First-principles data

* PtCdAg2 (space group P-6m2): DFT (PBEsol) volume of the unit cell (4 atoms) 66.73 Å³, volume per atom 16.68 Å³
* CrRh5 (space group Cmmm): SevenNet-l3i5 (machine-learned potential) volume of the unit cell 167.0 Å³, number of atoms in the cell 12
* Pb7Al16SbTe32 (space group I422): HSEsol volume of the unit cell 3440 Å³, number of formula units Z 2
* RbSc2TlSe4 (space group P-6m2): PET-OMAD-S (machine-learned potential) volume of the unit cell 205.9 Å³, number of atoms in the cell 8
* Al4P2AsSb (space group P-42m): GFN1-xTB (tight binding) volume of the unit cell 177.5 Å³, number of atoms in the cell 8, volume per atom 22.18 Å³
* Sc4Pd4AgAu3 (space group Imm2): r2SCAN meta-GGA volume of the unit cell (Z = 2) 422.0 Å³
* tetradymite-type Sb2Te2Se (space group R-3m): r2SCAN meta-GGA volume of the unit cell (hexagonal axes, 15 atoms) 485.1 Å³, volume per atom 32.34 Å³
* TaVO4 (space group P2/c): r2SCAN+U volume of the unit cell (12 atoms) 131.4 Å³, volume per atom 10.95 Å³